{"formula": "WFe₇Al₁₈Si₄", "sg": "R3", "xc": "r2SCAN", "volume of the conventional unit cell (hexagonal axes) [Å³]": 1257, "number of formula units Z": 3, "volume per atom [Å³]": 13.97}
{"formula": "P-phase NaNbO3", "sg": "Pbcm", "xc": "HSEsol", "unit cell volume (40 atoms) [Å³]": 462.4, "volume per atom [Å³]": 11.56}